Compound  Symmetry  Method  R at λ = 450 nm [%]  R at λ = 550 nm [%]  R at λ = 633 nm [%]  R at λ = 650 nm [%]
Pd₆Cu₂Zn  Fmmm  DFT (r2SCAN)  55  62  66  66
VRh₅Ir₆  Immm  DFT (r2SCAN)  75  77  77  77